SrRuO4 (I41/amd, tetragonal)
functional: DFT (r2SCAN)
lattice vibrational entropy at 50 K: 16.8 J/(mol K)
lattice vibrational entropy at 100 K: 52.2 J/(mol K)
lattice vibrational entropy at 200 K: 113.4 J/(mol K)
lattice vibrational entropy at 298 K: 157.8 J/(mol K)
lattice vibrational entropy at 600 K: 249.0 J/(mol K)
lattice vibrational entropy at 1000 K: 321.6 J/(mol K)

BaGaPO (P3m1)
functional: DFT (r2SCAN)
lattice vibrational entropy at 50 K: 16.0 J/(mol K)
lattice vibrational entropy at 100 K: 42.8 J/(mol K)
lattice vibrational entropy at 200 K: 88.4 J/(mol K)
lattice vibrational entropy at 298 K: 122.0 J/(mol K)
lattice vibrational entropy at 600 K: 187.2 J/(mol K)
lattice vibrational entropy at 1000 K: 237.2 J/(mol K)